compound  functional  remark  result
amorphous Si74B26 oxide  r2SCAN  a learned potential made the glass  static dielectric constant ε0 3.732
a-ZnO-Al2O3-SnO2-In2O3 (29.3 mol% SnO2, 16.6 mol% Al2O3 and 10.8 mol% In2O3, balance ZnO)  r2SCAN  a learned potential made the glass  static dielectric constant ε0 13.251
amorphous Hf74Al26 oxynitride with 34% N  r2SCAN  a learned potential made the glass  static dielectric constant ε0 21.996
a-As37Te35Se28  r2SCAN  a learned potential made the glass  static dielectric constant ε0 19.557
a-Ge46Se38Sb16  r2SCAN  a learned potential made the glass  static dielectric constant ε0 21.629
a-Si37Te36Ge27  r2SCAN  a learned potential made the glass  static dielectric constant ε0 18.178
a-Si0.78B0.22O1.57N0.21  r2SCAN  a learned potential made the glass  static dielectric constant ε0 3.917
amorphous Si52Sr39Mg9 oxide  r2SCAN  a learned potential made the glass  static dielectric constant ε0 9.13
a-Ta2O5-La2O3-Y2O3-SiO2 (27.5 mol% La2O3, 16.5 mol% SiO2 and 11.9 mol% Y2O3, balance Ta2O5)  r2SCAN  a learned potential made the glass  static dielectric constant ε0 19.1
a-SiO2-B2O3-ZnO-La2O3 (19.6 mol% ZnO, 15.3 mol% B2O3 and 7.4 mol% La2O3, balance SiO2)  r2SCAN  a learned potential made the glass  static dielectric constant ε0 7.20
a-Se60Sb24Ge16  r2SCAN  a learned potential made the glass  static dielectric constant ε0 17.904
a-Te54Ge23Sb23  r2SCAN  a learned potential made the glass  static dielectric constant ε0 42.732
a-Ge39Se31Ga30  r2SCAN  a learned potential made the glass  static dielectric constant ε0 18.034
amorphous Al2O3-doped SiO2 (12.4 mol% Al2O3)  r2SCAN  a learned potential made the glass  static dielectric constant ε0 4.40
a-SnO2-HfO2-GeO2 (21 mol% HfO2 and 14 mol% GeO2, balance SnO2)  r2SCAN  a learned potential made the glass  static dielectric constant ε0 14.828
amorphous Al83Zr17 oxide  r2SCAN  a learned potential made the glass  static dielectric constant ε0 12.301
a-ZnO-Ga2O3-SnO2-In2O3 (27.3 mol% SnO2, 18.2 mol% Ga2O3 and 11.7 mol% In2O3, balance ZnO)  r2SCAN  a learned potential made the glass  static dielectric constant ε0 13.868
a-Se60Si25Te15  r2SCAN  a learned potential made the glass  static dielectric constant ε0 7.612
amorphous Al42Ti30Zr16La12 oxide  r2SCAN  a learned potential made the glass  static dielectric constant ε0 18.118
amorphous Zr44Ge37Hf19 oxide  r2SCAN  a learned potential made the glass  static dielectric constant ε0 15.082
a-Al0.71B0.29O1.04N0.31  r2SCAN  a learned potential made the glass  static dielectric constant ε0 7.455
a-Se55Si36Te9  r2SCAN  a learned potential made the glass  static dielectric constant ε0 6.710
a-In2O3-SnO2-ZnO-WO3 (29.6 mol% ZnO, 20.1 mol% WO3 and 18.3 mol% In2O3, balance SnO2)  r2SCAN  a learned potential made the glass  static dielectric constant ε0 14.959
amorphous Sn46Ga38In16 oxide  r2SCAN  a learned potential made the glass  static dielectric constant ε0 13.516
amorphous B57Ge43 oxide  r2SCAN  a learned potential made the glass  static dielectric constant ε0 4.542
a-HfO2-Sc2O3-SiO2-Al2O3 (15 mol% Sc2O3, 13.2 mol% SiO2 and 4.8 mol% Al2O3, balance HfO2)  r2SCAN  a learned potential made the glass  static dielectric constant ε0 16.926
a-HfO2-Y2O3-MgO (16.4 mol% MgO and 9.3 mol% Y2O3, balance HfO2)  r2SCAN  a learned potential made the glass  static dielectric constant ε0 18.763
a-Nb0.2857O0.7143  r2SCAN  a learned potential made the glass  static relative permittivity 28.46; electronic dielectric constant ε∞ 4.97
a-SnO2-ZnO-WO3 (40 mol% ZnO and 8 mol% WO3, balance SnO2)  r2SCAN  a learned potential made the glass  static dielectric constant ε0 15.644
a-HfO2-ZrO2-La2O3 (31.5 mol% ZrO2 and 12.4 mol% La2O3, balance HfO2)  r2SCAN  a learned potential made the glass  static dielectric constant ε0 20.189
amorphous Al2O3/B2O3-doped SiO2 (19.1 mol% Al2O3 and 4.3 mol% B2O3)  r2SCAN  a learned potential made the glass  static dielectric constant ε0 4.316
a-TiO2-La2O3 (25.8 mol% La2O3, balance TiO2)  r2SCAN  a learned potential made the glass  static dielectric constant ε0 24.634